Computed values

monoclinic MnCoB2 in P2_1/m | r²SCAN | net moment: 0.00 μB per formula unit
perovskite cerium scandate | r²SCAN (remark: the magnetic order is undecided) | magnetic moment: 1.0 μB/formula unit
orthorhombic BaMgAgAl2 in Imm2 | r²SCAN | net moment per formula unit: 0.3 μB
trigonal LiTl2CoF6 in P-3m1 | r2SCAN+U | magnetic moment: 0.00 μB/formula unit
orthorhombic TaCrP in Pnma | r²SCAN | net moment: 1.81 μB per formula unit
Zn7InCrSn3ON11 in Pmn21 | MS2 | net magnetic moment: 0.00 μB per formula unit
rock-salt HgS in Fm-3m | PBE | magnetic moment per formula unit: 0.00 μB
AgZn2InS4 in Pc | r2SCAN+rVV10 | magnetic moment: 0.00 μB per formula unit